delafossite copper scandium oxide in R-3m; PBEsol; volume of the unit cell (hexagonal axes) 151.3 Å³; number of formula units Z 3